Simulation summary

Task: estimate the r2SCAN+rVV10 result for Sr2MnInSe5 in Cmc21.
Answer: on-site magnetic moment m_Mn 4.07 μB